First-principles data

| formula | symmetry | case | method | result |
|---|---|---|---|---|
| CoGa2TiO6 | R3 | at 300 K | r2SCAN+U | frequency at which the normalised accumulated lattice thermal conductivity reaches 50% 75 1/cm; frequency at which the normalised accumulated lattice thermal conductivity reaches 90% 192 1/cm |
| Br2Sr | P4/n | temperature: 300 K | r2SCAN+rVV10 | frequency at which the normalised accumulated lattice thermal conductivity reaches 50% 26 1/cm; frequency at which the normalised accumulated lattice thermal conductivity reaches 90% 115 1/cm |
| ZnSiF6 | R-3 | at 600 K | DFT-r2SCAN | frequency at which the normalised accumulated lattice thermal conductivity reaches 50% 62 1/cm; frequency at which the normalised accumulated lattice thermal conductivity reaches 90% 402 1/cm |
| InO6RhSr3 | R-3c | temperature: 600 K | DFT-r2SCAN | frequency at which the normalised accumulated lattice thermal conductivity reaches 50% 69 1/cm; frequency at which the normalised accumulated lattice thermal conductivity reaches 90% 210 1/cm |
| MoSSe | P-6m2 | temperature: 300 K | r2SCAN+rVV10 | frequency at which the normalised accumulated lattice thermal conductivity reaches 50% 87 1/cm; frequency at which the normalised accumulated lattice thermal conductivity reaches 90% 151 1/cm |
| NbGe2 | P6222 | at 600 K | DFT-r2SCAN | frequency at which the normalised accumulated lattice thermal conductivity reaches 50% 84 1/cm; frequency at which the normalised accumulated lattice thermal conductivity reaches 90% 181 1/cm |
| Cu2ZnSiSe4 | Pmn21 | at 600 K | DFT-r2SCAN | frequency at which the normalised accumulated lattice thermal conductivity reaches 50% 31 1/cm; frequency at which the normalised accumulated lattice thermal conductivity reaches 90% 61 1/cm |
| Mg2O8Rh3 | C2/m | temperature: 600 K | DFT-r2SCAN | frequency at which the normalised accumulated lattice thermal conductivity reaches 50% 81 1/cm; frequency at which the normalised accumulated lattice thermal conductivity reaches 90% 190 1/cm |
| CaO5SiTi | C2/c | temperature: 300 K | DFT-r2SCAN | frequency at which the normalised accumulated lattice thermal conductivity reaches 50% 133 1/cm; frequency at which the normalised accumulated lattice thermal conductivity reaches 90% 437 1/cm |
| Cu3PS2Se2 | Pmn2_1 | temperature: 300 K | DFT-r2SCAN | frequency at which the normalised accumulated lattice thermal conductivity reaches 50% 35 1/cm; frequency at which the normalised accumulated lattice thermal conductivity reaches 90% 59 1/cm |
| C2CaO6Sr | Pmc2_1 | temperature: 300 K | DFT-r2SCAN | frequency at which the normalised accumulated lattice thermal conductivity reaches 50% 65 1/cm; frequency at which the normalised accumulated lattice thermal conductivity reaches 90% 208 1/cm |
| Sr4BiNTe | I4mm | at 600 K | r2SCAN+rVV10 | frequency at which the normalised accumulated lattice thermal conductivity reaches 50% 39 1/cm; frequency at which the normalised accumulated lattice thermal conductivity reaches 90% 304 1/cm |
| CsErO7P2 | P2_1/c | temperature: 300 K | DFT-r2SCAN | frequency at which the normalised accumulated lattice thermal conductivity reaches 50% 34 1/cm |
| A-La2O3 | - | temperature: 300 K | DFT-r2SCAN | frequency at which the normalised accumulated lattice thermal conductivity reaches 50% 64 1/cm; frequency at which the normalised accumulated lattice thermal conductivity reaches 90% 248 1/cm |
| AgCu2Se4Ta | P-42m | temperature: 600 K | r2SCAN+rVV10 | frequency at which the normalised accumulated lattice thermal conductivity reaches 50% 26 1/cm; frequency at which the normalised accumulated lattice thermal conductivity reaches 90% 49 1/cm |
| Cr3Si-type Nb3Rh | - | temperature: 300 K | DFT-r2SCAN | frequency at which the normalised accumulated lattice thermal conductivity reaches 50% 114 1/cm; frequency at which the normalised accumulated lattice thermal conductivity reaches 90% 193 1/cm |
| K3ScP2 | Ibam | at 600 K | r2SCAN+rVV10 | frequency at which the normalised accumulated lattice thermal conductivity reaches 50% 41 1/cm; frequency at which the normalised accumulated lattice thermal conductivity reaches 90% 175 1/cm |
| Sr4Te3Se | P2/c | at 600 K | r2SCAN+rVV10 | frequency at which the normalised accumulated lattice thermal conductivity reaches 50% 46 1/cm; frequency at which the normalised accumulated lattice thermal conductivity reaches 90% 89 1/cm |
| MnO6Ta2 | P4_2/mnm | temperature: 300 K | r2SCAN+U | frequency at which the normalised accumulated lattice thermal conductivity reaches 50% 66 1/cm; frequency at which the normalised accumulated lattice thermal conductivity reaches 90% 225 1/cm |
| NdGa3(BO3)4 | R32 | at 300 K | DFT-r2SCAN | frequency at which the normalised accumulated lattice thermal conductivity reaches 50% 88 1/cm; frequency at which the normalised accumulated lattice thermal conductivity reaches 90% 220 1/cm |
| A15 IrV3 | - | temperature: 300 K | DFT-r2SCAN | frequency at which the normalised accumulated lattice thermal conductivity reaches 50% 105 1/cm; frequency at which the normalised accumulated lattice thermal conductivity reaches 90% 250 1/cm |
| Ga4GeSb2Se | I-42m | at 300 K | r2SCAN+rVV10 | frequency at which the normalised accumulated lattice thermal conductivity reaches 50% 43 1/cm; frequency at which the normalised accumulated lattice thermal conductivity reaches 90% 86 1/cm |
| Cr2F12Li3Na3 | Ia-3d | temperature: 300 K | r2SCAN+U | frequency at which the normalised accumulated lattice thermal conductivity reaches 50% 47 1/cm; frequency at which the normalised accumulated lattice thermal conductivity reaches 90% 433 1/cm |
| N3Sr2W | P-1 | temperature: 600 K | DFT-r2SCAN | frequency at which the normalised accumulated lattice thermal conductivity reaches 50% 52 1/cm; frequency at which the normalised accumulated lattice thermal conductivity reaches 90% 164 1/cm |